Calculated properties

Calculations on TaMo3 [Immm, orthorhombic] with r2SCAN+SOC yield a density of states within about 0.2 eV of the Fermi level of 0.425 states/eV per atom.
With PBEsol, we obtain for Co2Sn3 [P63/mmc, hexagonal] a density of states within about 0.2 eV of the Fermi level of 0.721 states/eV per atom, a shear modulus (Hill average) of 53.26 GPa, a Young's modulus (Hill average) of 139.1 GPa, an elastic constant C11 of 170.3 GPa, an elastic constant C12 of 91.27 GPa and an elastic constant C13 of 95.10 GPa.